Computed values

GFN1-xTB (tight binding) run on GaAl2P2As in I-4m2, tetragonal finished: min. optical phonon freq. at Γ (imag. as negative) = 78.40 1/cm